DFT results

Within DFT (r2SCAN), TiOsGe [Ima2] is found to have a total spin moment of 0.00 μB/formula unit.
Within DFT (r2SCAN), vaterite calcium carbonate (C2 model) is found to have a total magnetic moment of 0.00 μB per formula unit.
Within DFT (PBEsol), trigonal Cr2Ru [No. 164] (remark: doubtful; another spin order may be lower) is found to have a net magnetic moment per formula unit of 1.30 μB.
orthorhombic Ag2AlF7Ni [No. 74] was studied in r2SCAN+U, where its net moment equals 0.00 μB/formula unit.
Within DFT (r2SCAN), monoclinic BiPbPd2 [No. 8] is found to have a net magnetic moment of 0.00 μB/formula unit.
rhombohedral Ag2FPd [No. 160] was studied in DFT (r2SCAN), where its magnetic moment equals 0.00 μB per formula unit.
monoclinic FeO8P2Sb [No. 11] was studied in r2SCAN+U+rVV10, where its total magnetic moment per formula unit equals 0.00 μB.
cubic CoFe2Sn [No. 216] was studied in DFT (r2SCAN), where its total magnetic moment per formula unit equals 6.37 μB.
Within SCAN, Mn6AuZnN2 [P4/mmm] (remark: another spin order may be lower) is found to have a magnetic moment of 18.63 μB/formula unit.
Within DFT (LDA), hexagonal Co3W [No. 187] (remark: other calculations of this phase find no net moment) is found to have a total spin moment of 3.16 μB/formula unit.
Within DFT (LDA), orthorhombic B2HfNb [No. 38] is found to have a total spin moment of 0.00 μB/formula unit.
Within r2SCAN+U+rVV10, tetragonal Br6CrRb4 [No. 128] is found to have a magnetic moment of 4.00 μB/formula unit.
Within DFT (PBEsol), orthorhombic CoFe3 [No. 65] is found to have a magnetic moment of 9.18 μB/formula unit.
Within HSE06+D3, monoclinic diamminenickel(II) chloride [No. 12] is found to have a net moment per formula unit of 0.00 μB.
Within DFT (r2SCAN), orthorhombic FeNb2Si2 [No. 71] is found to have a magnetic moment per formula unit of 1.83 μB.
Within HISS, Ta2Ag9Ni [P4/mmm] (remark: doubtful; another spin order may be lower) is found to have a total magnetic moment of 5.04 μB/formula unit.